First-principles data

At the r2SCAN+rVV10 level, Au2HfTe3 (C2/m, No. 12) shows an electron effective mass for density of states calculations of 1.7 m_e, a N_c at room temperature of 5.7e+19 cm⁻³, a splitting between the lowest and second-lowest conduction bands of 0.17 eV, a hole effective mass of 0.46 m_e, a valence band DOS mass of 0.80 m_e and a N_v at room temperature of 1.8e+19 cm⁻³. According to r²SCAN, Ga(SH)S (Pna21, No. 33) has an electron effective mass for density of states calculations of 0.71 m_e, a N_c at room temperature of 1.5e+19 cm⁻³, a splitting between the lowest and second-lowest conduction bands of 0.13 eV, a hole effective mass of 1.6 m_e, a valence band DOS mass of 2.1 m_e and a N_v at room temperature of 7.5e+19 cm⁻³. At the r²SCAN level, YAgSnS4 (Imma, No. 74) shows an electron effective mass for density of states calculations of 0.20 m_e, a N_c at room temperature of 2.2e+18 cm⁻³, a splitting between the lowest and second-lowest conduction bands of 0.23 eV, a hole effective mass of 0.75 m_e, a valence band DOS mass of 1.5 m_e and a N_v at room temperature of 4.6e+19 cm⁻³. According to r²SCAN, Y2TeO6 (P212121, No. 19) has an electron effective mass for density of states calculations of 0.61 m_e, a N_c at room temperature of 1.2e+19 cm⁻³, a splitting between the lowest and second-lowest conduction bands of 0.42 eV, a hole effective mass of 19 m_e, a valence band DOS mass of 21 m_e and a N_v at room temperature of 2.4e+21 cm⁻³.